Crystal; Space group; Method; Volume [Å³/atom]
Cs₅PaSe₅; C2, no. 5; r²SCAN+rVV10; 42.3
ordered Pd₃In₀.₂₅Ga₀.₇₅; P4/mmm, no. 123; r²SCAN; 15.0